Computed values

Formula  Space group  Theory  Result
NiCu5  Amm2  MACE-MPA-0 (machine-learned potential)  cell volume V 141.5 Å³; number of formula units Z 2; volume per atom 11.79 Å³
tetragonal Ga₂InN₅Sc₂  I4mm  PET-OMAD-S (machine-learned potential)  cell volume V 217.7 Å³; number of formula units Z 2; volume per atom 10.89 Å³
rhombohedral InTe  R3m  PET-OMAD-S+D3(BJ) (machine-learned potential)  cell volume V (hexagonal axes, Z = 6) 391.9 Å³
AuCu4  I4/mmm  HSE12s  cell volume V (Z = 2) 133.1 Å³
B2 ScAg  Pm-3m  BLYP  cell volume V (Z = 1) 42.22 Å³
riotintoite (Al(SO₄)(OH)·3H₂O)  -  r²SCAN+rVV10  cell volume V (Z = 2) 289.0 Å³
monoclinic CdCuInMgSe₄  Cm  DFT-r2SCAN  cell volume V (16 atoms) 416.8 Å³; volume per atom 26.05 Å³
TaNi2Al3  P4/mmm  SevenNet-0 (machine-learned potential)  cell volume V 81.52 Å³; number of formula units Z 1
trigonal Se₅TeZr₃  P3m1  r²SCAN+D3(BJ)  cell volume V 237.5 Å³; number of atoms in the cell 9
orthorhombic S₆Ta₃Te₂W  Imm2  vdW-DF3-opt2  cell volume V (Z = 2) 499.2 Å³
RbV2NS2  P4/mmm  r²SCAN+rVV10  cell volume V (6 atoms) 108.3 Å³
cubic InNi₆O₈  Fm3̄m  MACE-MPA-0 (machine-learned potential)  cell volume V 794.4 Å³; number of atoms in the cell 60
monoclinic HIK₂Se  P2₁/m  DFT-PBEsol  cell volume V 319.6 Å³; number of formula units Z 2
monoclinic GeLi₂Se₄Th  P2/m  DFT-PBEsol  cell volume V 181.5 Å³; number of atoms in the cell 8
olivine AsFeLiO₄  -  r²SCAN+U  cell volume V 313.9 Å³; number of atoms in the cell 28
cubic Laves phase Co₂Zr  -  r²SCAN+rVV10  cell volume V (Z = 8) 331.7 Å³
monoclinic C₁₄H₁₀Cl₂N₂  P2₁/c  r²SCAN+rVV10  cell volume V (56 atoms) 584.6 Å³; volume per atom 10.44 Å³
Mo3Te2O15  Cc  DFT-r2SCAN  cell volume V (Z = 4) 976.8 Å³
LuCuCoP2  F222  SevenNet-l3i5 (machine-learned potential)  cell volume V (20 atoms) 280.2 Å³
monoclinic HgS₂Se₂SnZn  C2  PET-OMAD-S (machine-learned potential)  cell volume V 353.2 Å³; number of formula units Z 2
hexagonal RbSbSr  P6₃/mmc  DFT-PBEsol  cell volume V (Z = 2) 214.4 Å³
monoclinic NbP₈V  C2  DFT-PBEsol  cell volume V 324.8 Å³; number of atoms in the cell 20; volume per atom 16.24 Å³
trigonal CsTeTl  P3m1  DFT-HSE06  cell volume V (Z = 1) 141.8 Å³; volume per atom 47.25 Å³
tetragonal CdO₄Sn₃  I4mm  r²SCAN+D3(BJ)  cell volume V (Z = 2) 264.2 Å³
trigonal AlCaGe₂In  P3m1  DFT-PBEsol  cell volume V 114.2 Å³; number of atoms in the cell 5
W2SO5  P4mm  DFT-PBEsol  cell volume V 142.2 Å³; number of atoms in the cell 8
trigonal Eu₂Ni₃  P3̄m1  DFT-PBEsol  cell volume V (5 atoms) 107.9 Å³
trigonal As₂GeS₆Tl₂  P3̄  r²SCAN+rVV10  cell volume V 261.5 Å³; number of formula units Z 1; volume per atom 23.77 Å³
monoclinic Ag₂Bi₂Cs₃K  Pm  DFT-PBE  cell volume V 351.7 Å³; number of formula units Z 1
NiPtPd4Au2  I4/mmm  PET-OMat-S (machine-learned potential)  cell volume V 247.5 Å³; number of atoms in the cell 16; volume per atom 15.47 Å³
hexagonal CoGa₃Ge₂Sc₃  P6̄2m  DFT-PBEsol  cell volume V (9 atoms) 146.8 Å³
cubic As₄Na₈V  Fd3̄m  DFT-r2SCAN  cell volume V 2546 Å³; number of atoms in the cell 104; volume per atom 24.48 Å³